Experimentally, BAs (F-43m) has a Poisson's ratio of 0.22 (cubic) and a Debye temperature of 800 K (zincblende). Calculations on zinc blende boron arsenide with PBEsol yield a highest phonon frequency at q = 0 for the cell used in the calculation of 728.5 cm^-1, a Voigt-Reuss-Hill Poisson ratio ν$_{VRH}$ of 0.152, a polycrystalline longitudinal sound velocity of 7.720 km/s, a transverse elastic wave velocity in the polycrystal of 4.947 km/s and a θ$_D$ from elastic constants of 677.2 K.
Calculations on Mo1 O2 S1 in Amm2 with HSE06 yield a computed E$_g$ (direct) of 0.63 eV.